DFT-r2SCAN run on Cs2PdC2 [P-3m1], at 300 K finished: a-axis κph within one 100 nm crystallite = 0.96 W/m·K, b-axis κph within one 100 nm crystallite = 0.96 W/m·K, c-axis lattice thermal conductivity of a single 100 nm grain = 9.9 W/m·K
DFT-r2SCAN run on 6H-RbZnF3, at 300 K finished: a-axis κph within one 100 nm crystallite = 1.7 W/m·K, b-axis κph within one 100 nm crystallite = 1.7 W/m·K, c-axis lattice thermal conductivity of a single 100 nm grain = 1.7 W/m·K